With hybrid DFT (HSE06), we obtain for the Ag 3d5/2 core level of LuAgSi (space group P-62m) a binding energy from the Fermi level of 366.96 eV.
Calculations on the XPS Nb 3d signal of Nb3V3Rh2 (space group R32) (reference: niobium, in space group 229) with DFT (r2SCAN) yield a binding energy from the Fermi level of 202.85 eV, a binding energy shift of 0.55 eV, an initial state part of the shift of 0.47 eV and a screening part of the shift of 0.08 eV.
Calculations on the XPS B 1s signal of CrB-type tantalum monoboride (reference: ZrB2, in space group 191) with DFT (r2SCAN) yield a binding energy from the Fermi level of 188.10 eV, a binding energy shift of 0.20 eV, an initial state part of the shift of 0.32 eV and a screening part of the shift of -0.11 eV.
Calculations on the V 2p core level of V3Se4 (space group C2/m) (reference: vanadium, in space group 229) with DFT (r2SCAN) yield a binding energy from the Fermi level of 512.63 eV, a binding energy shift of 0.53 eV, an initial state part of the shift of 0.19 eV and a screening part of the shift of 0.35 eV.
Calculations on the Ag 3d core level of Ba5Ag5Zn2 (space group C2/m) (reference: silver, in space group 225) with DFT (r2SCAN) yield a binding energy from the Fermi level of 368.62 eV, a binding energy shift of 0.32 eV, an initial state part of the shift of 0.33 eV and a screening part of the shift of -0.01 eV.
With DFT (r2SCAN), we obtain for the XPS S 2p signal of rock-salt scandium monosulphide (space group Fm-3m) (reference: 2H-TaS2, in space group 194) a binding energy from the Fermi level of 163.15 eV, a binding energy shift of 2.34 eV, an initial state part of the shift of 2.04 eV and a screening part of the shift of 0.29 eV.
Calculations on the XPS Ge 3d signal of copper germanium sulphide (space group Imm2) (reference: germanium, in space group 227) with DFT (r2SCAN) yield a binding energy from the Fermi level of 30.59 eV, a binding energy shift of 1.23 eV, an initial state part of the shift of 1.50 eV and a screening part of the shift of -0.27 eV.
With DFT (r2SCAN), we obtain for the XPS Al 2p signal of D03 Cu3Al (reference: aluminium, in space group 225) a binding energy from the Fermi level of 72.62 eV, a binding energy shift of -0.08 eV, an initial state part of the shift of -0.41 eV and a screening part of the shift of 0.33 eV.
With DFT (r2SCAN), we obtain for the XPS N 1s signal of Al3TiN4 (space group Pm-3m) (reference: TiN, in space group 225) a binding energy from the Fermi level of 398.03 eV, a binding energy shift of 0.86 eV, an initial state part of the shift of 0.13 eV and a screening part of the shift of 0.73 eV.
With hybrid DFT (HSE06), we obtain for the XPS Ta 4f7/2 signal of TaZn2 (space group P63/mmc) a binding energy from the Fermi level of 21.81 eV.
Calculations on the O 1s core level of Ag6GeO4(SO4) (space group I41/amd) (reference: IrO2, in space group 136) with DFT (r2SCAN) yield a binding energy from the Fermi level of 530.09 eV, a binding energy shift of 0.09 eV, an initial state part of the shift of -1.22 eV and a screening part of the shift of 1.31 eV.
With DFT (r2SCAN), we obtain for the XPS N 1s signal of Ti2CN (space group P4/mmm) (reference: TiN, in space group 225) a binding energy from the Fermi level of 396.93 eV, a binding energy shift of -0.24 eV, an initial state part of the shift of -0.22 eV and a screening part of the shift of -0.02 eV.
Calculations on the XPS Al 2p signal of monoclinic Fe4Al13 (reference: aluminium, in space group 225) with DFT (r2SCAN) yield a binding energy from the Fermi level of 72.38 eV, a binding energy shift of -0.32 eV, an initial state part of the shift of -0.63 eV and a screening part of the shift of 0.31 eV.
Calculations on the XPS Ti 2p signal of Ti3WN4 (space group Pm-3m) (reference: titanium, in space group 194) with DFT (r2SCAN) yield a binding energy from the Fermi level of 454.70 eV, a binding energy shift of 0.90 eV, an initial state part of the shift of 1.08 eV and a screening part of the shift of -0.18 eV.
Calculations on the XPS Ni 2p signal of fluorite-type nickel disilicide (reference: NiAl, in space group 221) with DFT (r2SCAN) yield a binding energy from the Fermi level of 854.41 eV, a binding energy shift of 1.61 eV, an initial state part of the shift of 1.60 eV and a screening part of the shift of 0.01 eV.